First-principles data

PET-MAD-S 1.6+D3(BJ) (machine-learned potential) gives a sheet of BiSbTe3 (Cm) (2 layers) a cleaving energy of 0.3 J/m^2. PBE+D3(BJ) predicts that a sheet of 3R-MoS2 (R3m) (2 layers) has a cleaving energy of 0.5 J/m^2.